Calculated properties

- BeGeSb2 (I-42d), (110) surface, 4.1 Å film: GGA-PBEsol surface ionization energy 4.89 eV
- Sc2S3 (Fddd), (001) surface, 16.4 Å film: r2SCAN+D3(BJ) surface ionization energy 5.72 eV
- spinel MnO4Rh2 (100) surface: r2SCAN+U surface ionization energy 4.30 eV
- HoCrO3 (Pnma), (121) surface: r2SCAN+U (remark: 4f levels left out) surface ionization energy 5.36 eV
- orthorhombic MgSiN2 (Pna21), (100) surface: r²SCAN surface ionization energy 4.91 eV
- half-Heusler AuSnY (100) surface, terminated by a half layer of Au, with YSn beneath, from the bulk band edges: HSE06 surface ionization energy 3.84 eV
- CaCl6CsSb (11-20) surface (No. 149), 3.5 Å thick film: PBEsol+D3(BJ) surface ionization energy 6.48 eV
- NiP4Si3 (110) surface (No. 121), NiSiP2-terminated, with Si2P2 beneath, from the bulk band edges: r²SCAN surface ionization energy 5.28 eV
- Ca5S4Se (010) surface (No. 12), 8.0 Å thick film: PBEsol+D3 surface ionization energy 4.19 eV
- Ag3SSe3V (0001) surface (No. 160), terminated by 3 Ag, with S beneath, from the bulk band edges: HSE06 surface ionization energy 6.53 eV
- half-Heusler PtSbSc (110) surface, PtSbSc-terminated, with PtSbSc beneath, from the bulk band edges: HSE06 surface ionization energy 4.06 eV
- AlCu2GaSe4 (103) surface (No. 121), terminated by a half layer of Cu, with Se and Al beneath, from the bulk band edges: HSE06 surface ionization energy 5.58 eV
- GeTe4Zn2 (100) surface (No. 82): r2SCAN+rVV10 surface ionization energy 4.96 eV
- AgBaSbSe3 (010) surface (No. 11), 10.6 Å thick film: optB88-vdW surface ionization energy 4.48 eV
- Nd2S5U (110) surface (No. 62), S-terminated, with 2 S beneath, from the bulk band edges: r²SCAN (remark: 4f levels left out) surface ionization energy 4.77 eV
- K2SnCl4·H2O (001) surface (No. 62), terminated by a half layer of Cl, with H (out of HO), Sn, O (out of HO), H, a half layer of Cl, 2 K, 2 Cl, 2 Cl, 2 K, 2 Cl, H, HO, Sn, Sn, HO, H, 2 Cl and 2 K beneath, from the bulk band edges: HSE06 surface ionization energy 6.59 eV
- Ga2In3P4Sb (11-20) surface (No. 160), 8.2 Å thick film: r²SCAN surface ionization energy 5.25 eV
- TmPO4 (I41/amd), (100) surface, ending in O over TmPO2, from the bulk band edges: HSE06 (remark: 4f levels left out) surface ionization energy 8.95 eV
- CdCl2O2Pb2 (001) surface (No. 12), Cl-terminated, with Pb beneath, from the bulk band edges: r2SCAN+rVV10 surface ionization energy 5.92 eV
- calcite-type BInO3 (01-12) surface, terminated by a half layer of BO, with O beneath, from the bulk band edges: HSE06 surface ionization energy 9.20 eV
- BaMgP2Zn (001) surface (No. 62): r²SCAN surface ionization energy 3.38 eV
- K2NiF4-type Ba2S4Zr (110) surface, terminated by a half layer of S, with Ba2ZrS2 beneath, from the bulk band edges: r2SCAN+rVV10 surface ionization energy 5.82 eV
- Pb3S2Se (C2/c), (010) surface, 19.0 Å film: HSE06 surface ionization energy 4.64 eV
- PdPS (Pbcn), (100) surface, ending in S over Pd, from the bulk band edges: r2SCAN+rVV10 surface ionization energy 5.78 eV